DFT results

compound, symmetry, method, result
monoclinic C₅H₁₀, "P2₁/c, no. 14", r2SCAN+rVV10, volume of the unit cell (60 atoms) 434.4 Å³; volume per atom 7.240 Å³
Sc4Fe2PdHg, R-3m, DFT-r2SCAN, volume of the unit cell (hexagonal axes) 430.3 Å³; number of formula units Z 3; volume per atom 17.93 Å³
fluorite-type PtSn₂, -, DFT-PBE, volume of the unit cell 280.1 Å³; number of atoms in the cell 12; volume per atom 23.35 Å³
orthorhombic Ti₃NiPd₂Ge₃, "Amm2, no. 38", mBEEF, volume of the unit cell (18 atoms) 264.1 Å³
orthorhombic NbPt₂, "Immm, no. 71", DFT-PBEsol, volume of the unit cell 93.23 Å³; number of formula units Z 2
NaCa2Ta3O10, I-4m2, r2SCAN+rVV10, volume of the unit cell 440.6 Å³; number of atoms in the cell 32; volume per atom 13.77 Å³
SmBi, Fm-3m, r2SCAN+rVV10, volume of the unit cell 261.8 Å³; number of atoms in the cell 8
Ga3Al2P4N, R3m, DFT-r2SCAN, "volume of the unit cell (hexagonal axes, 30 atoms) 557.3 Å³"
KFeAs2O7, P21/c, r2SCAN+U, volume of the unit cell (Z = 4) 642.0 Å³
rhombohedral CdSnS₂, "R3m, no. 160", rev-vdW-DF2, volume of the unit cell (hexagonal axes) 334.3 Å³; number of atoms in the cell 12
BiSbS3, P21/m, PET-OMAD-S+D3(BJ) (machine-learned potential), volume of the unit cell (10 atoms) 232.8 Å³
tetragonal zircon bismuth vanadium tetraoxide, -, LAK, volume of the unit cell 353.5 Å³; number of formula units Z 4
orthorhombic Ti₂CuSi, "Cmcm, no. 63", DFT-r2SCAN, volume of the unit cell (Z = 4) 232.2 Å³
Mn3FeGaS6, C2, DFT-r2SCAN, volume of the unit cell (22 atoms) 471.2 Å³
PbSe, I4/mmm, DFT (LDA), volume of the unit cell (4 atoms) 110.7 Å³
monoclinic AlGa₃O₆, "Cm, no. 8", DFT-PBEsol, volume of the unit cell 204.7 Å³; number of formula units Z 2
RhPt6In, C2/m, DFT-r2SCAN, volume of the unit cell 249.9 Å³; number of atoms in the cell 16; volume per atom 15.62 Å³
rhombohedral Sc₄Au₂AgGa, "R3̄m, no. 166", DFT-PBEsol, "volume of the unit cell (hexagonal axes, 24 atoms) 453.2 Å³"
rhombohedral AcAlCl₆, "R3, no. 146", r2SCAN+rVV10, volume of the unit cell (hexagonal axes) 612.0 Å³; number of formula units Z 3
tetragonal Pd₅AgGa, "P4/mmm, no. 123", DFT-r2SCAN, volume of the unit cell (7 atoms) 111.2 Å³
monoclinic Y₂Sc₃InN₆, "C2/m, no. 12", DFT-PBE, volume of the unit cell 308.3 Å³; number of atoms in the cell 24
orthorhombic Sr₂CaAu, "Pnma, no. 62", DFT-PBEsol, volume of the unit cell 582.9 Å³; number of atoms in the cell 16; volume per atom 36.43 Å³
rhombohedral cadmium carbodiimide (CdCN₂), "R3̄m, no. 166", optB88-vdW, volume of the unit cell (hexagonal axes) 162.9 Å³; number of atoms in the cell 12
ZnAlSbTe, R3m, r2SCAN+rVV10, "volume of the unit cell (hexagonal axes, 12 atoms) 344.2 Å³"